Task: estimate the r2SCAN result for CsCe12O24 in P-3m1.
Answer: conventional cell volume (37 atoms) 525.4 Å³ and volume per atom 14.20 Å³